zinc-blende ScN in F-43m; HSE; cell volume V (Z = 4): 115.1 Å³
Ag₄Mg₃Sc in Im3̄m, no. 229; PET-OMat-S (machine-learned potential); unit cell volume: 308.6 Å³; number of formula units Z: 2; volume per atom: 19.29 Å³